formula	symmetry	theory	result
CuZnS2	R3m, #160	r2SCAN	unit-cell volume (hexagonal axes, 12 atoms) 220.4 Å³
CuAu-ordered AgInS2	-	r2SCAN+rVV10	unit-cell volume (4 atoms) 96.72 Å³; volume per atom 24.18 Å³
ordered KAl0.5In0.5Te2	I-42m, #121	PBEsol	unit-cell volume (16 atoms) 513.7 Å³; volume per atom 32.10 Å³
MnFePtNi	Pmmm, #47	PBEsol	unit-cell volume 49.32 Å³; number of atoms in the cell 4
Cs2O	P-3m1, #164	HSE06+D3	unit-cell volume 93.21 Å³; number of formula units Z 1; volume per atom 31.07 Å³
Ca4Pd4As3P	Fmm2, #42	PET-OMat-S (machine-learned potential)	unit-cell volume 1031 Å³; number of formula units Z 4
Hf3V3Al6C10	P-3m1	MACE-MPA-0 (machine-learned potential)	unit-cell volume 244.4 Å³; number of atoms in the cell 22
PtZnGe4N4	P42/mcm	r2SCAN	unit-cell volume (Z = 2) 623.2 Å³
Cu2PuO4	I41/a	r2SCAN+U	unit-cell volume 315.3 Å³; number of formula units Z 4
EuPb	P4/mmm, #123	PBE	unit-cell volume 63.50 Å³; number of atoms in the cell 2; volume per atom 31.75 Å³
MnCu8	I4/mmm, #139	r2SCAN	unit-cell volume (18 atoms) 213.1 Å³
SrPd2As2	P4/mmm	PBE+U	unit-cell volume (5 atoms) 103.7 Å³
InCuHgSiS4	I-4, #82	PET-MAD-S 1.6 (machine-learned potential)	unit-cell volume 345.3 Å³; number of formula units Z 2
CdZn3O4	R-3m, #166	WC	unit-cell volume (hexagonal axes) 249.0 Å³; number of formula units Z 3
ordered Mg0.75Zn0.25Se0.25S0.5Te0.25	C2, #5	HSE06	unit-cell volume (32 atoms) 804.0 Å³
(H3O)2SnF6·2H2O	P2_1/c, #14	r2SCAN+rVV10	unit-cell volume 419.6 Å³; number of atoms in the cell 42